DFT results

PET-MAD-S 1.6 (machine-learned potential) predicts that Sr2IrO4 (space group I4/mmm) has a unit cell volume of 193.5 Å³ and a number of atoms in the cell of 14.
HSE06 predicts that tetragonal Ba4La2AlInO2 (space group I4/mmm) has a unit cell volume of 606.2 Å³ and a number of formula units Z of 2.
PET-OMat-S (machine-learned potential) predicts that orthorhombic Ge3HfO8 (space group Cmmm) has a unit cell volume (24 atoms) of 252.4 Å³.
optB86b-vdW gives rhombohedral RuRh (space group R-3m) a unit cell volume (hexagonal axes) of 81.95 Å³ and a number of formula units Z of 3.
r2SCAN predicts that Cd2AgAu5 (space group I4/mmm) has a unit cell volume (Z = 2) of 287.9 Å³ and a volume per atom of 17.99 Å³.
PBEsol gives tetragonal MnNb2O3 (space group P4/mmm) a unit cell volume (Z = 1) of 69.30 Å³.
N12 gives orthorhombic ordered KRu2As1.5P0.5 (space group Amm2) a unit cell volume of 415.2 Å³ and a number of atoms in the cell of 20.
PET-OMat-S (machine-learned potential) predicts that orthorhombic HfTaSi (space group Pnma) has a unit cell volume of 212.7 Å³ and a number of formula units Z of 4.
r2SCAN predicts that monoclinic Sr3BiAlO6 (space group P2_1/c) has a unit cell volume (44 atoms) of 652.5 Å³.
PBEsol gives Al3NAs2 (space group P3m1) a unit cell volume (6 atoms) of 110.1 Å³.
vdW-DF2 predicts that marokite (CaMn2O4) has a unit cell volume of 331.0 Å³ and a number of formula units Z of 4.
PBE gives matlockite-type SrFCl a unit cell volume of 122.5 Å³ and a number of formula units Z of 2.
PBEsol predicts that trigonal SnSiC (space group P-3m1) has a unit cell volume (Z = 2) of 106.0 Å³.
LDA predicts that monoclinic ordered Ga2Se1.5S0.5Te (space group Cm) has a unit cell volume of 532.0 Å³, a number of atoms in the cell of 20 and a volume per atom of 26.60 Å³.
PBEsol gives rhombohedral Ga4AlN2As3 (space group R3m) a unit cell volume (hexagonal axes) of 529.4 Å³ and a number of formula units Z of 3.
r2SCAN predicts that Cs2CuAs (space group Cmcm) has a unit cell volume of 559.5 Å³ and a number of atoms in the cell of 16.
HSE06 predicts that Ag3BiSe4 (space group P-43m) has a unit cell volume (Z = 1) of 228.2 Å³.
r2SCAN predicts that orthorhombic AgAu2Sn (space group Cmc2_1) has a unit cell volume of 320.7 Å³ and a number of formula units Z of 4.
r2SCAN predicts that rhombohedral GaIn2AlO6 (space group R3) has a unit cell volume (hexagonal axes) of 324.3 Å³ and a number of formula units Z of 3.
r2SCAN gives Zr3N (space group R-3c) a unit cell volume (hexagonal axes) of 437.8 Å³ and a number of atoms in the cell of 24.
PBEsol predicts that cubic TaAlAg4 (space group F-43m) has a unit cell volume of 416.5 Å³ and a number of atoms in the cell of 24.
LDA gives WMo3 (space group Cmmm) a unit cell volume of 122.1 Å³, a number of formula units Z of 2 and a volume per atom of 15.26 Å³.
r²SCAN+rVV10 predicts that chalcopyrite lithium gallium ditelluride has a unit cell volume of 471.7 Å³, a number of formula units Z of 4 and a volume per atom of 29.48 Å³.
r2SCAN predicts that monoclinic LiPSe2 (space group Cm) has a unit cell volume (Z = 2) of 166.0 Å³.